According to PBEsol on HSE06 bands, holes in A-type Y2O3 in P-3m1 has a transport effective mass along the a axis at 300 K of 1.6 mₑ and a transport effective mass in the c direction at 300 K of 0.73 mₑ.